With vdW-DF-C09, we obtain for Zr₂Ti₂CuAg in Pm, No. 6 (remark: doubtful: it includes the strain energy of another functional's geometry) an enthalpy of mixing ΔH_mix from the I4mm end members ZrTiAg and ZrTiCu of 24.78 meV per atom.